First-principles data

Within DFT-r2SCAN, Na4Pa3TaN8 [R-3m] is found to have an electron DOS mass mde of 7.9 mₑ, an effective density of states in the conduction band at 300 K of 5.5e+20 cm⁻³, a ΔE to next CB of 0.05 eV, a mh of 0.84 mₑ, an effective hole mass for density of states calculations of 1.8 mₑ and an effective density of states in the valence band at 300 K of 5.9e+19 cm⁻³.
Within DFT-r2SCAN, K2NpHfO6 [Fm-3m] is found to have an electron DOS mass mde of 12 mₑ, an effective density of states in the conduction band at 300 K of 1e+21 cm⁻³, a splitting between the lowest CB and the next like-spin CB of 0.00 eV, an effective hole mass for density of states calculations of 40 mₑ, an effective density of states in the valence band at 300 K of 6.4e+21 cm⁻³ and an energy offset ΔE to the next same-spin valence band of 0.46 eV.
ordered Hg0.5Zn0.5I [Cmme] was studied in r2SCAN+rVV10, where its electron DOS mass mde equals 0.40 mₑ, its effective density of states in the conduction band at 300 K equals 6.3e+18 cm⁻³, its ΔE to next CB equals 0.93 eV, its mh equals 0.86 mₑ, its effective hole mass for density of states calculations equals 1.7 mₑ and its effective density of states in the valence band at 300 K equals 5.6e+19 cm⁻³.
Within r2SCAN+U, AuCrO2 [R-3m] is found to have an electron DOS mass mde of 2.9 mₑ, an effective density of states in the conduction band at 300 K of 1.2e+20 cm⁻³, a splitting between the lowest CB and the next like-spin CB of 0.64 eV, a mh of 0.73 mₑ, an effective hole mass for density of states calculations of 3.3 mₑ and an effective density of states in the valence band at 300 K of 1.5e+20 cm⁻³.
Sr2GdCu2GaO7 [Ima2] was studied in DFT-r2SCAN, where its electron DOS mass mde equals 2.1 mₑ, its effective density of states in the conduction band at 300 K equals 7.4e+19 cm⁻³, its splitting between the lowest CB and the next like-spin CB equals 0.00 eV, its mh equals 0.61 mₑ, its effective hole mass for density of states calculations equals 2.3 mₑ and its effective density of states in the valence band at 300 K equals 8.6e+19 cm⁻³.
Within DFT-r2SCAN, Cs2Li14Pb3O14 [Immm] is found to have an electron DOS mass mde of 0.61 mₑ, an effective density of states in the conduction band at 300 K of 1.2e+19 cm⁻³, a ΔE to next CB of 0.96 eV, a mh of 3.9 mₑ, an effective hole mass for density of states calculations of 6.6 mₑ and an effective density of states in the valence band at 300 K of 4.3e+20 cm⁻³.
Within r2SCAN+U, SrCaMnO4 [I4mm] is found to have an electron DOS mass mde of 1.5 mₑ, an effective density of states in the conduction band at 300 K of 4.8e+19 cm⁻³, a splitting between the lowest CB and the next like-spin CB of 1.02 eV, a mh of 1.9 mₑ, an effective hole mass for density of states calculations of 3.6 mₑ and an effective density of states in the valence band at 300 K of 1.7e+20 cm⁻³.
AgI [P6_3mc] was studied in r2SCAN+rVV10, where its electron DOS mass mde equals 0.25 mₑ, its effective density of states in the conduction band at 300 K equals 3.2e+18 cm⁻³, its ΔE to next CB equals 1.15 eV, its mh equals 1.8 mₑ, its effective hole mass for density of states calculations equals 3.6 mₑ and its effective density of states in the valence band at 300 K equals 1.7e+20 cm⁻³.
C9H8MnO8 [P-1] was studied in r2SCAN+rVV10, where its electron DOS mass mde equals 11 mₑ, its effective density of states in the conduction band at 300 K equals 9.6e+20 cm⁻³, its splitting between the lowest CB and the next like-spin CB equals 0.00 eV, its mh equals 11 mₑ, its effective hole mass for density of states calculations equals 11 mₑ and its effective density of states in the valence band at 300 K equals 9.1e+20 cm⁻³.
Gd2NBr3 [P-1] was studied in r2SCAN+rVV10, where its electron DOS mass mde equals 5.5 mₑ, its effective density of states in the conduction band at 300 K equals 3.3e+20 cm⁻³, its splitting between the lowest CB and the next like-spin CB equals 0.00 eV, its exchange splitting between the conduction band minima of the two spin channels equals 0.03 eV, its mh equals 2.8 mₑ and its effective hole mass for density of states calculations equals 4.4 mₑ.
Within DFT-r2SCAN, Li3Co2H9 [P6_3/mmc] is found to have an electron DOS mass mde of 3.4 mₑ, an effective density of states in the conduction band at 300 K of 1.6e+20 cm⁻³, a ΔE to next CB of 0.39 eV, a mh of 16 mₑ, an effective hole mass for density of states calculations of 26 mₑ and an effective density of states in the valence band at 300 K of 3.3e+21 cm⁻³.
Within r2SCAN+rVV10, Bi2GeS4 [R-3m] is found to have an electron DOS mass mde of 0.48 mₑ, an effective density of states in the conduction band at 300 K of 8.4e+18 cm⁻³, a ΔE to next CB of 0.77 eV, a mh of 0.53 mₑ, an effective hole mass for density of states calculations of 1.7 mₑ and an effective density of states in the valence band at 300 K of 5.7e+19 cm⁻³.
BaVF5 [P2_12_12_1] was studied in r2SCAN+U, where its electron DOS mass mde equals 23 mₑ, its effective density of states in the conduction band at 300 K equals 2.7e+21 cm⁻³, its splitting between the lowest CB and the next like-spin CB equals 0.00 eV, its effective hole mass for density of states calculations equals 31 mₑ, its effective density of states in the valence band at 300 K equals 4.4e+21 cm⁻³ and its energy offset ΔE to the next same-spin valence band equals 0.00 eV.
Hg2SeBrCl [C2/m] was studied in r2SCAN+rVV10, where its electron DOS mass mde equals 0.31 mₑ, its effective density of states in the conduction band at 300 K equals 4.3e+18 cm⁻³, its ΔE to next CB equals 0.63 eV, its mh equals 2.1 mₑ, its effective hole mass for density of states calculations equals 3.1 mₑ and its effective density of states in the valence band at 300 K equals 1.3e+20 cm⁻³.
Within DFT-r2SCAN, CuMgZnF6 [P42nm] is found to have an electron DOS mass mde of 27 mₑ, an effective density of states in the conduction band at 300 K of 3.4e+21 cm⁻³, a splitting between the lowest CB and the next like-spin CB of 0.00 eV, an effective hole mass for density of states calculations of 42 mₑ, an effective density of states in the valence band at 300 K of 6.8e+21 cm⁻³ and an energy offset ΔE to the next same-spin valence band of 0.00 eV.
YbPdF6 [R-3] was studied in DFT-r2SCAN, where its electron DOS mass mde equals 16 mₑ, its effective density of states in the conduction band at 300 K equals 1.7e+21 cm⁻³, its splitting between the lowest CB and the next like-spin CB equals 0.10 eV, its exchange splitting between the conduction band minima of the two spin channels equals 0.74 eV, its mh equals 3.3 mₑ and its effective hole mass for density of states calculations equals 2.5 mₑ.
NaP2 [C2/m] was studied in DFT-r2SCAN, where its electron DOS mass mde equals 0.72 mₑ, its effective density of states in the conduction band at 300 K equals 1.5e+19 cm⁻³, its ΔE to next CB equals 0.54 eV, its mh equals 0.61 mₑ, its effective hole mass for density of states calculations equals 0.92 mₑ and its effective density of states in the valence band at 300 K equals 2.2e+19 cm⁻³.
Within DFT-r2SCAN, HgHF3 [P2_1/c] is found to have an electron DOS mass mde of 0.44 mₑ, an effective density of states in the conduction band at 300 K of 7.4e+18 cm⁻³, a ΔE to next CB of 2.64 eV, a mh of 4.9 mₑ, an effective hole mass for density of states calculations of 8.6 mₑ and an effective density of states in the valence band at 300 K of 6.4e+20 cm⁻³.
Within r2SCAN+U, YVO3 [Imma] is found to have an electron DOS mass mde of 4.0 mₑ, an effective density of states in the conduction band at 300 K of 2e+20 cm⁻³, a splitting between the lowest CB and the next like-spin CB of 0.29 eV, a mh of 7.1 mₑ, an effective hole mass for density of states calculations of 11 mₑ and an effective density of states in the valence band at 300 K of 8.6e+20 cm⁻³.
Within DFT-r2SCAN, Ba4LaIr3O12 [C2/m] is found to have an electron DOS mass mde of 7.3 mₑ, an effective density of states in the conduction band at 300 K of 4.9e+20 cm⁻³, a splitting between the lowest CB and the next like-spin CB of 0.59 eV, a mh of 3.6 mₑ, an effective hole mass for density of states calculations of 6.1 mₑ and an effective density of states in the valence band at 300 K of 3.8e+20 cm⁻³.
Within DFT-r2SCAN, PbC4O4 [I4_1/amd] is found to have an electron DOS mass mde of 2.7 mₑ, an effective density of states in the conduction band at 300 K of 1.1e+20 cm⁻³, a ΔE to next CB of 0.00 eV, a mh of 1.2 mₑ, an effective hole mass for density of states calculations of 2.9 mₑ and an effective density of states in the valence band at 300 K of 1.3e+20 cm⁻³.
Within r2SCAN+U, Co2(OH)3Br [C2/m] is found to have an electron DOS mass mde of 25 mₑ, an effective density of states in the conduction band at 300 K of 3.1e+21 cm⁻³, a splitting between the lowest CB and the next like-spin CB of 0.01 eV, an exchange splitting between the conduction band minima of the two spin channels of 0.01 eV, a mh of 2.4 mₑ and an effective hole mass for density of states calculations of 1.5 mₑ.
Cs3Rb2KH6 [C2/m] was studied in r2SCAN+rVV10, where its electron DOS mass mde equals 1.0 mₑ, its effective density of states in the conduction band at 300 K equals 2.7e+19 cm⁻³, its ΔE to next CB equals 0.33 eV, its mh equals 0.95 mₑ, its effective hole mass for density of states calculations equals 1.2 mₑ and its effective density of states in the valence band at 300 K equals 3.5e+19 cm⁻³.
Within r2SCAN+U+rVV10, Rb2CoI4 [P2_1/m] is found to have an electron DOS mass mde of 9.4 mₑ, an effective density of states in the conduction band at 300 K of 7.2e+20 cm⁻³, a splitting between the lowest CB and the next like-spin CB of 0.02 eV, a mh of 3.1 mₑ, an effective hole mass for density of states calculations of 4.7 mₑ and an effective density of states in the valence band at 300 K of 2.5e+20 cm⁻³.